DFT results

NbTe$_{2}$Br$_{2}$ (space group P$\bar{1}$, No. 2) | r2SCAN+D3(BJ) | cell volume: 294.9 Å³ | number of atoms in the cell: 10
CsIrO4 (space group C2/c) | r2SCAN meta-GGA | unit cell volume: 479.3 Å³ | number of atoms in the cell: 24
Mg$_{2}$Li (space group P6$_{3}$/mmc, No. 194) | DFT (PBEsol) | unit cell volume (Z = 2): 127.5 Å³ | volume per atom: 21.25 Å³
CaBaZr2O6 (space group Amm2) | DFT-LDA | cell volume: 275.3 Å³ | number of formula units Z: 2
CoTi$_{4}$C$_{3}$ (space group P6$_{3}$/mmc, No. 194) | r2SCAN meta-GGA | conventional cell volume: 179.5 Å³ | number of atoms in the cell: 16 | volume per atom: 11.22 Å³
silver antimony sulfide (AgSbS$_{2}$) (space group Cmc2$_{1}$, No. 36) | r2SCAN+rVV10 | conventional cell volume: 373.6 Å³ | number of formula units Z: 4
ZnHgPb$_{2}$S$_{4}$ (space group P3m1, No. 156) | DFT (PBEsol) | volume of the conventional unit cell (8 atoms): 217.4 Å³
hexagonal SnTi$_{3}$ | DFT (PBEsol) | unit cell volume (8 atoms): 138.7 Å³
Co3Pd (space group P-3m1) | MEAM (force field) | conventional cell volume: 194.5 Å³ | number of formula units Z: 4 | volume per atom: 12.16 Å³
K4Co7Pb2 (space group R-3m) | DFT (PBE) | unit-cell volume (hexagonal axes): 1009 Å³ | number of atoms in the cell: 39 | volume per atom: 25.86 Å³
ZnPd$_{2}$Mg (space group P4/mmm, No. 123) | DFT (PBEsol) | unit cell volume: 57.78 Å³ | number of atoms in the cell: 4
Bi$_{2}$Rb (space group Fd$\bar{3}$m, No. 227) | DFT (PBEsol) | unit-cell volume: 866.6 Å³ | number of atoms in the cell: 24
rhombohedral GeSe (space group R3m) | DFT (PBEsol) | cell volume (hexagonal axes, Z = 3): 130.8 Å³ | volume per atom: 21.81 Å³
Al$_{3}$Cr$_{8}$B (space group P422, No. 89) | MACE-MPA-0 (machine-learned potential) | unit cell volume (12 atoms): 147.4 Å³
Ga$_{3}$In$_{2}$PAs$_{4}$ (space group R3m, No. 160) | DFT-LDA | conventional cell volume (hexagonal axes, 30 atoms): 715.1 Å³
Al8Ga (space group I4/mmm) | PET-MAD-S 1.6 (machine-learned potential) | unit cell volume: 288.3 Å³ | number of atoms in the cell: 18